{"formula": "Zr0.25Cr0.75N", "sg": "Fm-3m, No. 225", "case": "random solid solution", "xc": "r2SCAN", "mean sizes of spin moments in atomic spheres (Cr) [μB]": 2.41, "mean sizes of spin moments in atomic spheres (Zr) [μB]": 0.07}
{"formula": "Cu2Zn0.25Mn0.75SiS4", "sg": "Pmn21", "case": "random alloy", "xc": "r2SCAN", "mean sizes of spin moments in atomic spheres (Mn) [μB]": 4.16}
{"formula": "TiCrAlC", "sg": "P63/mmc", "case": "random alloy", "xc": "r2SCAN", "mean sizes of spin moments in atomic spheres (Cr) [μB]": 1.29}
{"formula": "Mg0.786Mn0.214V2O6", "sg": "C2/m, No. 12", "case": "random solid solution", "xc": "r2SCAN+U", "mean sizes of spin moments in atomic spheres (Mn) [μB]": 4.09}
{"formula": "Mn0.75V0.25B2", "sg": "P6/mmm, No. 191", "case": "random solid solution", "xc": "r2SCAN", "mean sizes of spin moments in atomic spheres (Mn) [μB]": 2.86, "mean sizes of spin moments in atomic spheres (V) [μB]": 0.67}
{"formula": "Zr0.75Ti2.25Si", "sg": "P42/n, No. 86", "case": "random solid solution", "xc": "r2SCAN", "mean sizes of spin moments in atomic spheres (Ti) [μB]": 0.39, "mean sizes of spin moments in atomic spheres (Zr) [μB]": 0.10}
{"formula": "Ir0.25Ti0.75O2", "sg": "Pbca, No. 61", "case": "random solid solution", "xc": "r2SCAN", "mean sizes of spin moments in atomic spheres (Ir) [μB]": 0.26}
{"formula": "Mn0.25Mo0.75O2", "sg": "P42/mnm, No. 136", "case": "random solid solution", "xc": "r2SCAN+U", "mean sizes of spin moments in atomic spheres (Mn) [μB]": 3.68, "mean sizes of spin moments in atomic spheres (Mo) [μB]": 0.96}
{"formula": "Mn0.25Ni0.75TiO3", "sg": "R-3, No. 148", "case": "random solid solution", "xc": "r2SCAN+U", "mean sizes of spin moments in atomic spheres (Mn) [μB]": 4.10, "mean sizes of spin moments in atomic spheres (Ni) [μB]": 1.69}